Simulation summary

GdBi15O16(SO3)8 in P1 by DFT (r2SCAN) => atomic volume 14.2 A^3/atom
ZnMnO3 in Cmcm, no. 63 by PBEsol+DMFT => largest long-lived d-shell local moment in the paramagnetic state 2.841 μ_B, max. d-shell μ_inst 3.049 μ_B
amorphous Hf0.5Si0.5O1.22N0.52 on Si by dielectric-dependent PBE0 (remark: a learned potential made the glass; this method failed its lab check) => calculated dielectric film band gap (Eg) 5.489 eV
CaSeO4 in I41/a, Co on Ca's site by r2SCAN with HSE06 band edges (remark: further charges may be stable) => emission bandwidth at room temperature for hole capture by a center of charge -2 0.75 eV
Tl2UPuBr8 in P2/m, no. 10 by r2SCAN+U => conduction-band effective mass along the [10−1] axis 15 mₑ, electron effective mass me* along the b direction 21 mₑ
Nb3Ge2 in P4/mbm by DFT (r2SCAN) => nearest-neighbour spacing d(Ge–Ge) 2.57 Å, minimum Nb–Ge interatomic distance 2.62 Å
C16H11ClOSe in P-1, no. 2 by r2SCAN+rVV10 => rate of change of the band gap with pressure -88.3 meV/GPa, calculated slope of Eg versus the natural logarithm of volume 1.00 eV, calculated derivative of the smallest direct gap with respect to ln V 0.58 eV, bulk modulus B 11.4 GPa
amorphous Zn66Ga17Ge17 oxide by r2SCAN+rVV10 (remark: a learned potential made the glass) => average Born effective charge of Ga 2.92 e, average Born effective charge of Ge 3.34 e, average Born effective charge of O -1.96 e, average Born effective charge of Zn 2.12 e
sinoite (Si2N2O), B_Si-O_N complex by DFT (r2SCAN) => metastable (0/−1) acceptor level above the valence band 5.47 eV, metastable (−1/−2) double acceptor level above the valence band 4.68 eV
NbTiSi in I4/mmm, no. 139 by PET-MAD-S 1.6 (machine-learned potential) => enthalpy of formation -0.68 eV per atom
wolframite-type MgWO4 in P2/c, interstitial W by hybrid DFT (HSE06) (remark: further charges may be stable) => (+6/+4) transition level above the valence band 2.49 eV, (+6/+4) transition level below the conduction band 2.36 eV, (+4/+3) transition level above the valence band 2.76 eV, (+4/+3) transition level below the conduction band 2.08 eV
ZnAlAsSe in R3m by DFT (r2SCAN) => Vzz(Zn) -3.54 ×10²¹ V/m², EFG asymmetry parameter η at the Zn site 0.00, magnitude of e²qQ/h at the Zn site 10.5 MHz, highest nuclear quadrupole resonance frequency of zinc 3.14 MHz, Vzz(Al) 1.61 ×10²¹ V/m², EFG asymmetry parameter η at the Al site 0.00
LaZn3Ti4O12 in Im-3 by hybrid DFT (HSE06) => calculated Eg (one spin channel) 4.12 eV
Na2SrHgBr6 in R3 by r2SCAN+rVV10 => density-of-states mass of conduction electrons 0.68 mₑ, 300 K effective density of conduction-band states NC 1.4e+19 per cm³, energy separation between the two lowest conduction bands 3.03 eV, effective hole mass 7.7 mₑ, hole DOS effective mass 17 mₑ, effective valence band density of states (300 K) 1.7e+21 per cm³
Sr8In3 in P-1, no. 2 by DFT (r2SCAN) => density of electronic states at εF 0.21 per eV per atom
Ba4Ir3Ag in Pm, no. 6 by DFT (r2SCAN) => Ba 5d projected DOS at the Fermi level (states/eV per Ba atom) 0.13, Ir 5d projected DOS at the Fermi level (states/eV per Ir atom) 0.23, Ag 4d projected DOS at the Fermi level (states/eV per Ag atom) 0.008
HfZrCo2Pd2Zn2 in P-4m2 by PBEsol+DMFT => largest long-lived d-shell local moment in the paramagnetic state 0.345 μ_B, max. d-shell μ_inst 1.428 μ_B, quasi-particle mass in units of the bare band mass 1.363
GaCl2F in P-1 by r2SCAN+rVV10 => enthalpy of formation -1.88 eV per atom
Eu4Os6O19 in I23, no. 197 by DFT (r2SCAN) => N(EF) including spin-orbit coupling 0.73 per eV per atom
Ir3PdGe4 in Pm, no. 6 by DFT (r2SCAN) => C11 351 GPa, C12 133 GPa, C13 127 GPa, C22 210 GPa, C23 141 GPa, C33 260 GPa
NaEuPO4 in Cmcm, no. 63 by DFT (r2SCAN) => E_hull 58 meV per atom, E_coh per atom 5.34 eV per atom, volumetric mass density 4.58 g/cm³
rock-salt TmAs by DFT (r2SCAN) => mean Tm Bader volume 15.4 Å³, mean As Bader volume 31.3 Å³
Ba2Au2Zn in Immm, no. 71 by PET-OMat-S (machine-learned potential) => bulk modulus K 30 GPa
Mg14NiCrO16 in Pmmm by r2SCAN+U => magnetization M 0.00 μ_B/atom